Computed values

DFT (r2SCAN) predicts that monoclinic SrEuCN2I2 [Cm] has a size of the spin moment per europium atom with spin-orbit interaction included of 6.76 μ_B and a net spin magnetisation including spin-orbit coupling of 6.98 μB per formula unit. DFT (r2SCAN) predicts that Li2Mg3PuO6 [C2/m] has a size of the spin moment per plutonium atom with spin-orbit interaction included of 3.36 μ_B and a net spin magnetisation including spin-orbit coupling of 3.85 μB per formula unit. r²SCAN+U gives trigonal bismuth nickel vanadium oxide BiNiV2O8 [P-3m1] a size of the spin moment per nickel atom with spin-orbit interaction included of 1.75 μ_B and a net spin magnetisation including spin-orbit coupling of 3.00 μB per formula unit. r²SCAN+U gives tetragonal NiSr2SbO6 [I4/m] a size of the spin moment per nickel atom with spin-orbit interaction included of 1.15 μ_B and a net spin magnetisation including spin-orbit coupling of 1.00 μB per formula unit.